[r²SCAN + spin-orbit coupling] BiTeS (space group C2/m) (remark: The undoped crystal's own electrons and holes change the coefficient by 10 μV/K or more up to 10²⁰ per cm³ at 300 K, up to 10²⁰ at 600 K and up to 10²¹ at 900 K, and the second set's often at heavier doping and lower temperature too. Those values, of which some even have their sign reversed, hang on the overlap, and on giving electrons and holes the same relaxation time. r2SCAN can close a real gap. HSE06 gives these bands no gap): undoped Seebeck coefficient (third, 300 K) = 1 μV/K, undoped Seebeck coefficient (third, 600 K) = 19 μV/K, undoped Seebeck coefficient (third, 900 K) = 44 μV/K
[HSE06 + spin-orbit coupling] Cu2BeGeTe4 (space group I-4): undoped Seebeck coefficient (a, 300 K) = -147 μV/K, undoped Seebeck coefficient (a, 600 K) = -93 μV/K, undoped Seebeck coefficient (a, 900 K) = -47 μV/K, undoped Seebeck coefficient (c, 300 K) = -148 μV/K, undoped Seebeck coefficient (c, 600 K) = -49 μV/K, undoped Seebeck coefficient (c, 900 K) = 6 μV/K
[r²SCAN + spin-orbit coupling] tetragonal In2MoO6 (space group P4_2/mnm) (remark: The undoped crystal's own electrons and holes change the coefficient by 10 μV/K or more up to 10¹⁸ per cm³ at 900 K, and the second set's often at heavier doping and lower temperature too. Those values hang on the gap, and on giving electrons and holes the same relaxation time. r2SCAN usually makes a gap too narrow. HSE06 gives these bands a gap of 2.32 eV): undoped Seebeck coefficient (a, 900 K) = -239 μV/K, undoped Seebeck coefficient (c, 900 K) = -698 μV/K
[HSE06 + spin-orbit coupling] Cu2HgSnTe3Se (space group Cm): undoped Seebeck coefficient (300 K) = -145 μV/K, undoped Seebeck coefficient (600 K) = -113 μV/K, undoped Seebeck coefficient (900 K) = -95 μV/K
[HSE06 + spin-orbit coupling] rhombohedral perovskite CsGeBr3: undoped Seebeck coefficient (a, 900 K) = 248 μV/K, undoped Seebeck coefficient (c, 900 K) = 278 μV/K
[r²SCAN + spin-orbit coupling] monoclinic Cu2In2TeS3 (space group C2) (remark: The undoped crystal's own electrons and holes change the coefficient by 10 μV/K or more up to 10¹⁹ per cm³ at 600 K and up to 10²⁰ at 900 K, and the second set's often at heavier doping and lower temperature too. Those values, of which some even have their sign reversed, hang on the gap, and on giving electrons and holes the same relaxation time. r2SCAN usually makes a gap too narrow. HSE06 gives these bands a gap of 1.01 eV): undoped Seebeck coefficient (third, 300 K) = -447 μV/K, undoped Seebeck coefficient (third, 600 K) = -200 μV/K, undoped Seebeck coefficient (third, 900 K) = -129 μV/K
[r²SCAN + spin-orbit coupling] stannite Cu2HgSnTe4 (remark: The undoped crystal's own electrons and holes change the coefficient by 10 μV/K or more up to 10²⁰ per cm³ at 300 K, up to 10²⁰ at 600 K and up to 10²⁰ at 900 K, and the second set's often at heavier doping and lower temperature too. Those values, of which some even have their sign reversed, hang on the overlap, and on giving electrons and holes the same relaxation time. r2SCAN can close a real gap. HSE06 gives these bands a gap of 0.19 eV): undoped Seebeck coefficient (300 K) = -7 μV/K, undoped Seebeck coefficient (600 K) = -19 μV/K, undoped Seebeck coefficient (900 K) = -24 μV/K
[HSE06 + spin-orbit coupling] L12 ScAl3: undoped Seebeck coefficient (300 K) = 1 μV/K, undoped Seebeck coefficient (600 K) = 2 μV/K, undoped Seebeck coefficient (900 K) = 2 μV/K
[HSE06 + spin-orbit coupling] trigonal ordered W0.5Mo0.5Se2 (space group P-3m1): undoped Seebeck coefficient (900 K) = 33 μV/K
[HSE06 + spin-orbit coupling] tetragonal CdGa2SnAs4 (space group I-42m): undoped Seebeck coefficient (a, 300 K) = -740 μV/K, undoped Seebeck coefficient (a, 600 K) = -383 μV/K, undoped Seebeck coefficient (a, 900 K) = -248 μV/K, undoped Seebeck coefficient (c, 300 K) = -807 μV/K, undoped Seebeck coefficient (c, 600 K) = -387 μV/K, undoped Seebeck coefficient (c, 900 K) = -246 μV/K
[r²SCAN + spin-orbit coupling] monoclinic HgZn2Se3 (space group Cc) (remark: The undoped crystal's own electrons and holes change the coefficient by 10 μV/K or more up to 10¹⁸ per cm³ at 900 K, and the second set's often at heavier doping and lower temperature too. Those values hang on the gap, and on giving electrons and holes the same relaxation time. r2SCAN usually makes a gap too narrow. HSE06 gives these bands a gap of 1.32 eV): undoped Seebeck coefficient (best conducting, 600 K) = -507 μV/K, undoped Seebeck coefficient (best conducting, 900 K) = -332 μV/K, undoped Seebeck coefficient (second, 600 K) = -544 μV/K, undoped Seebeck coefficient (second, 900 K) = -358 μV/K, undoped Seebeck coefficient (third, 600 K) = -499 μV/K, undoped Seebeck coefficient (third, 900 K) = -324 μV/K
[r²SCAN + spin-orbit coupling] orthorhombic YRh3Si2 (space group Imma) (remark: The undoped crystal's own electrons and holes change the coefficient by 10 μV/K or more up to 10²¹ per cm³ at 300 K, up to 10²¹ at 600 K and up to 10²¹ at 900 K, and the second set's often at heavier doping and lower temperature too. Those values hang on the overlap, and on giving electrons and holes the same relaxation time): undoped Seebeck coefficient (c, 300 K) = 2 μV/K, undoped Seebeck coefficient (c, 600 K) = -4 μV/K, undoped Seebeck coefficient (c, 900 K) = -17 μV/K
[r²SCAN + spin-orbit coupling] orthorhombic Sr2PtO3 (space group Immm) (remark: The undoped crystal's own electrons and holes change the coefficient by 10 μV/K or more up to 10¹⁹ per cm³ at 600 K and up to 10²⁰ at 900 K, and the second set's often at heavier doping and lower temperature too. Those values, of which some even have their sign reversed, hang on the gap, and on giving electrons and holes the same relaxation time. r2SCAN usually makes a gap too narrow. HSE06 gives these bands a gap of 1.98 eV): undoped Seebeck coefficient (a, 600 K) = -353 μV/K, undoped Seebeck coefficient (a, 900 K) = -315 μV/K, undoped Seebeck coefficient (b, 600 K) = -346 μV/K, undoped Seebeck coefficient (b, 900 K) = -252 μV/K, undoped Seebeck coefficient (c, 600 K) = -198 μV/K, undoped Seebeck coefficient (c, 900 K) = -32 μV/K
[r²SCAN + spin-orbit coupling] BaAu2 (space group P6/mmm) (remark: The undoped crystal's own electrons and holes change the coefficient by 10 μV/K or more up to 10²¹ per cm³ at 300 K, up to 10²¹ at 600 K and up to 10²¹ at 900 K, and the second set's often at heavier doping and lower temperature too. Those values, of which some even have their sign reversed, hang on the overlap, and on giving electrons and holes the same relaxation time. r2SCAN can close a real gap. HSE06 gives these bands no gap): undoped Seebeck coefficient (300 K) = -7 μV/K, undoped Seebeck coefficient (600 K) = -13 μV/K, undoped Seebeck coefficient (900 K) = -17 μV/K
[HSE06 + spin-orbit coupling] orthorhombic HfCoP (space group Pnma): undoped Seebeck coefficient (a, 300 K) = 22 μV/K, undoped Seebeck coefficient (a, 600 K) = 34 μV/K, undoped Seebeck coefficient (a, 900 K) = 22 μV/K, undoped Seebeck coefficient (b, 300 K) = -27 μV/K, undoped Seebeck coefficient (b, 600 K) = -34 μV/K, undoped Seebeck coefficient (b, 900 K) = -38 μV/K
[r²SCAN + spin-orbit coupling] hexagonal KTl (space group P6_3/mmc) (remark: The undoped crystal's own electrons and holes change the coefficient by 10 μV/K or more up to 10²⁰ per cm³ at 300 K, up to 10²⁰ at 600 K and up to 10²⁰ at 900 K, and the second set's often at heavier doping and lower temperature too. Those values, of which some even have their sign reversed, hang on the overlap, and on giving electrons and holes the same relaxation time. r2SCAN can close a real gap): undoped Seebeck coefficient (a, 300 K) = 21 μV/K, undoped Seebeck coefficient (a, 600 K) = 10 μV/K, undoped Seebeck coefficient (a, 900 K) = 0 μV/K, undoped Seebeck coefficient (c, 300 K) = 91 μV/K, undoped Seebeck coefficient (c, 900 K) = -9 μV/K
[r²SCAN + spin-orbit coupling] triclinic C16H8Cl2Cu2N4O2 (space group P-1) (remark: The undoped crystal's own electrons and holes change the coefficient by 10 μV/K or more up to 10¹⁹ per cm³ at 300 K, up to 10²⁰ at 600 K and up to 10²¹ at 900 K, and the second set's often at heavier doping and lower temperature too. Those values hang on the gap, and on giving electrons and holes the same relaxation time. r2SCAN usually makes a gap too narrow. HSE06 gives these bands a gap of 0.80 eV; The holes are so heavy that they may hop rather than move in bands, which the calculation assumes): undoped Seebeck coefficient (300 K) = -41 μV/K, undoped Seebeck coefficient (600 K) = 95 μV/K, undoped Seebeck coefficient (900 K) = 142 μV/K
[r²SCAN + spin-orbit coupling] trigonal Ca2Ga2Se2S3 (space group P-3m1): undoped Seebeck coefficient (900 K) = -582 μV/K
[HSE06 + spin-orbit coupling] orthorhombic RbCu2TaTe4 (space group Ama2): undoped Seebeck coefficient (900 K) = 486 μV/K
[r²SCAN + spin-orbit coupling] orthorhombic SrAg2SiSe4 (space group I222) (remark: The undoped crystal's own electrons and holes change the coefficient by 10 μV/K or more up to 10¹⁸ per cm³ at 900 K, and the second set's often at heavier doping and lower temperature too. Those values hang on the gap, and on giving electrons and holes the same relaxation time. r2SCAN usually makes a gap too narrow. HSE06 gives these bands a gap of 0.97 eV): undoped Seebeck coefficient (300 K) = -205 μV/K, undoped Seebeck coefficient (600 K) = -106 μV/K, undoped Seebeck coefficient (900 K) = -69 μV/K
[r²SCAN + spin-orbit coupling] monoclinic As5Te7I (space group Cm) (remark: The undoped crystal's own electrons and holes change the coefficient by 10 μV/K or more up to 10¹⁹ per cm³ at 600 K and up to 10²⁰ at 900 K, and the second set's often at heavier doping and lower temperature too. Those values, of which some even have their sign reversed, hang on the gap, and on giving electrons and holes the same relaxation time. r2SCAN usually makes a gap too narrow. HSE06 gives these bands a gap of 0.57 eV): undoped Seebeck coefficient (best conducting, 300 K) = -360 μV/K, undoped Seebeck coefficient (best conducting, 600 K) = -246 μV/K, undoped Seebeck coefficient (best conducting, 900 K) = -184 μV/K, undoped Seebeck coefficient (second, 300 K) = -315 μV/K, undoped Seebeck coefficient (second, 600 K) = -129 μV/K, undoped Seebeck coefficient (second, 900 K) = -75 μV/K
[r²SCAN + spin-orbit coupling] monoclinic PbS3 (space group P2_1/m) (remark: The undoped crystal's own electrons and holes change the coefficient by 10 μV/K or more up to 10¹⁸ per cm³ at 600 K and up to 10¹⁹ at 900 K, and the second set's often at heavier doping and lower temperature too. Those values hang on the gap, and on giving electrons and holes the same relaxation time. r2SCAN usually makes a gap too narrow. HSE06 gives these bands a gap of 0.60 eV): undoped Seebeck coefficient (300 K) = -65 μV/K, undoped Seebeck coefficient (600 K) = -29 μV/K, undoped Seebeck coefficient (900 K) = -12 μV/K
[r²SCAN + spin-orbit coupling] Ag2SiTe2Se (space group Cmc21) (remark: The undoped crystal's own electrons and holes change the coefficient by 10 μV/K or more up to 10¹⁸ per cm³ at 600 K and up to 10¹⁹ at 900 K, and the second set's often at heavier doping and lower temperature too. Those values hang on the gap, and on giving electrons and holes the same relaxation time. r2SCAN usually makes a gap too narrow. HSE06 gives these bands a gap of 1.03 eV): undoped Seebeck coefficient (600 K) = -330 μV/K, undoped Seebeck coefficient (900 K) = -146 μV/K
[r²SCAN + spin-orbit coupling] orthorhombic Cu2HgSiSe2S2 (space group Fmm2) (remark: The undoped crystal's own electrons and holes change the coefficient by 10 μV/K or more up to 10¹⁸ per cm³ at 600 K and up to 10¹⁹ at 900 K, and the second set's often at heavier doping and lower temperature too. Those values, of which some even have their sign reversed, hang on the gap, and on giving electrons and holes the same relaxation time. r2SCAN usually makes a gap too narrow. HSE06 gives these bands a gap of 1.30 eV): undoped Seebeck coefficient (a, 300 K) = -708 μV/K, undoped Seebeck coefficient (a, 600 K) = -290 μV/K, undoped Seebeck coefficient (a, 900 K) = -216 μV/K, undoped Seebeck coefficient (b, 300 K) = -588 μV/K, undoped Seebeck coefficient (b, 600 K) = -327 μV/K, undoped Seebeck coefficient (b, 900 K) = -248 μV/K